First-principles data

Compound	Space group	Case	Functional	Migration barrier Em for 3D percolation [eV]
ordered Ga0.75Al0.25N	#8	V_{N} migration, ion charge: -3, path: the easiest that leads in all three directions	r2SCAN on a learned potential's paths	3.41
SrCuSi4O10	P4/ncc	Sr migration by the vacancy mechanism, charge: 2, path: the easiest that leads in all three directions	r2SCAN on a learned potential's paths	5.03